{"compound": "HfCu2Au", "space_group": "Pmmn, #59", "method": "DFT-r2SCAN", "quadrupole coupling size (Cu) [MHz]": 8.53, "highest NQR line (Cu) [MHz]": 4.39}
{"compound": "BaScV2O8", "space_group": "P-3m1", "method": "DFT-r2SCAN", "quadrupole coupling size (Sc) [MHz]": 14.8, "highest NQR line (Sc) [MHz]": 3.17, "field gradient Vzz (V) [×10²¹ V/m²]": -0.01}
{"compound": "ZrH2S", "space_group": "R3m", "method": "DFT-r2SCAN", "quadrupole coupling size (S) [MHz]": 4.21, "highest NQR line (S) [MHz]": 2.10}
{"compound": "TiCoRuZn", "space_group": "P4mm, #99", "method": "DFT-r2SCAN", "quadrupole coupling size (Co) [MHz]": 18.4, "highest NQR line (Co) [MHz]": 3.94, "field gradient Vzz (Ru) [×10²¹ V/m²]": -0.71, "field gradient's asymmetry (Ru)": 0.00, "quadrupole coupling size (Ru) [MHz]": 7.91, "highest NQR line (Ru) [MHz]": 2.37}